{"formula": "NaNiMn12Fe3W6O36", "sg": "P1, #1", "xc": "r2SCAN+U", "energy lowering from the most stable collinear to a non-collinear spin structure [meV per magnetic atom]": 0.0, "stabilisation energy of non-collinear magnetic order at fixed crystal structure [meV per magnetic atom]": 0.0, "noncoplanar stabilization energy relative to the most stable coplanar or collinear spin configuration [meV per magnetic atom]": 0.0, "energy gain ΔE of the lowest spin order identified, collinear or noncollinear, vs. the candidate's own order [meV per magnetic atom]": 0.0, "net magnetic moment per magnetic atom with unconstrained spin directions [μB]": 2.69, "μ₀M (noncollinearity allowed) [T]": 0.74}
{"formula": "zinc-blende GaAs", "sg": "F-43m", "case": "at 300 K", "xc": "DFT-r2SCAN", "lattice thermal conductivity [W m-1 K-1]": 44, "lattice contribution to thermal conductivity in the isotopically pure limit [W m-1 K-1]": 45, "lattice contribution to the thermal conductivity with 100 nm grains [W m-1 K-1]": 17, "lattice component of thermal diffusivity [mm²/s]": 26, "volumetric heat capacity at constant volume [MJ/(m³ K)]": 1.69, "heat-capacity-weighted anharmonic linewidth-to-frequency ratio in percent": 0.48, "expt.": "thermal conductivity 46 W/(m K) (typical value)"}
{"formula": "Bi2Si2O7", "sg": "C2/m, #12", "case": "H_i", "xc": "r2SCAN with HSE06 band edges", "remark": "further charges may be stable", "(+/-) thermodynamic transition level above the valence band edge [eV]": 2.62, "(+/-) thermodynamic transition level below the conduction band edge [eV]": 0.86}
{"formula": "RbYTe4", "sg": "P4/nbm, #125", "xc": "r2SCAN+rVV10", "average Bader volume of Rb [Å3]": 29.8, "average Bader volume of Y [Å3]": 16.4, "average Bader volume of Te [Å3]": 41.0}
{"formula": "SrAg10Zn2", "sg": "Fmmm, #69", "xc": "DFT-r2SCAN", "free-carrier plasma energy without interband screening [eV]": 5.69, "lowest bare plasma energy over all polarisations [eV]": 5.44, "lowest volume plasmon energy Ep [eV]": 7.50, "−Re(ε)/Im(ε) at a wavelength of 633 nm": 2.5, "solar absorptance αs (opaque) [%]": 17, "visible transmittance T_vis at a film thickness of 10 nm [%]": 39}
{"formula": "α-quartz SiO2", "sg": "P3221, #154", "case": "N_O", "xc": "DFT-HSE06", "net spin moment at charge +1 [μB]": 2, "net spin moment at charge 0 [μB]": 1, "net spin moment at charge -1 [μB]": 0}
{"formula": "TlInPo2", "sg": "I4/mcm", "xc": "r2SCAN+rVV10 shifted to the HSE06 gap", "no(589 nm)": 4.54, "refractive index for 589 nm light polarised parallel to the c-axis": 5.48}
{"formula": "BiMoO4F", "sg": "C2/m, #12", "xc": "DFT-r2SCAN", "mass-specific isochoric heat capacity at 298 K [J g⁻¹ K⁻¹]": 0.357}
{"formula": "CoVO4", "sg": "C2/m", "case": "at 600 K", "xc": "r2SCAN+U", "phonon frequency below which 50% of the heat is carried for a grain size of 100 nm [1/cm]": 135, "phonon frequency below which 90% of the heat is carried for a grain size of 100 nm [1/cm]": 381}
{"formula": "HfGeN2O", "sg": "Cm, #8", "xc": "DFT-HSE06", "unit-cell edge length a [angstrom]": 3.227, "unit-cell parameter b [angstrom]": 5.391, "c [angstrom]": 5.902}
{"formula": "SrV2(PO4)2·2H2O", "sg": "C2/m", "xc": "r2SCAN+U", "ΔEf [eV per atom]": -2.22}
{"formula": "K2CuSi4O10", "sg": "P21/m, #11", "xc": "DFT-r2SCAN", "ΔE_hull [meV/atom]": 0.0, "cohesive energy per atom [eV per atom]": 5.72, "ρ [g/cc]": 2.86, "expt.": "density 2.86 g/cm³ (single crystal, measured density)"}
{"formula": "ZnTe", "sg": "F-43m, #216", "case": "Va_Te-H_i pair", "xc": "DFT-r2SCAN", "remark": "the host may rearrange around v_Te–H_i(-1); v_Te–H_i can rearrange into a lower defect", "metastable (0/-) thermodynamic transition level above the valence band edge [eV]": 0.60}
{"formula": "Ca2Rh3Cu", "sg": "R-3m, #166", "xc": "DFT-PBEsol", "compression modulus [GPa]": 125}
{"formula": "MgGa2SnO6", "sg": "R3, #146", "xc": "AM05", "hole eff. mass (directional harmonic avg.) [m_e]": 1.655}
{"formula": "beta-Sn2P2O7", "case": "conduction electrons", "xc": "r2SCAN + spin-orbit coupling", "thermopower at 600 K for a doping level of 1e+18 cm⁻³ [μV/K]": -569, "thermopower at 600 K for a doping level of 1e+19 cm⁻³ [μV/K]": -371, "thermopower at 600 K for a doping level of 1e+20 cm⁻³ [μV/K]": -182, "thermopower at 600 K for a doping level of 1e+21 cm⁻³ [μV/K]": -19}
{"formula": "tetragonal Nb3Si2(100)/rhombohedral KTbS2(0001) stack", "xc": "r2SCAN+rVV10", "remark": "this method failed a lab check: work of separation", "ideal work of separation [J/m²]": 0.439}
{"formula": "Sc2ZnSn", "sg": "P4/mmm, #123", "xc": "DFT-r2SCAN", "average Bader volume of Sc [Å3]": 13.2, "average Bader volume of Zn [Å3]": 23.2, "average Bader volume of Sn [Å3]": 32.0}
{"formula": "AgIr(SO4)2", "sg": "C2/m, #12", "case": "holes", "xc": "HSE06 + spin-orbit coupling", "thermopower at 900 K for a doping level of 1e+18 cm⁻³ [μV/K]": 792, "thermopower at 900 K for a doping level of 1e+19 cm⁻³ [μV/K]": 594, "thermopower at 900 K for a doping level of 1e+20 cm⁻³ [μV/K]": 395, "thermopower at 900 K for a doping level of 1e+21 cm⁻³ [μV/K]": 192}
{"formula": "Co2RhIr2", "sg": "P-3m1", "xc": "DFT-r2SCAN", "compression modulus [GPa]": 285}
{"formula": "Ba2CoZnSe6", "sg": "Fm-3m, #225", "xc": "MACE-MPA-0 (machine-learned potential)", "compression modulus [GPa]": 48}
{"formula": "HfFeAl", "sg": "Amm2, #38", "xc": "DFT-r2SCAN", "remark": "the magnetic order is undecided", "total magnetic moment per atom [μB/atom]": 0.00}
{"formula": "MgLaYAl", "sg": "F-43m, #216", "xc": "MS1", "computed energy band gap [eV]": 0.00}
{"formula": "LaYSi3", "sg": "Cmcm, #63", "xc": "DFT-r2SCAN", "G [GPa]": 57.6, "Young's modulus E [GPa]": 143, "Poisson ratio": 0.24, "ρ [g/cc]": 4.80, "hydrostatic bulk modulus [GPa]": 90.4, "A^U": 0.44}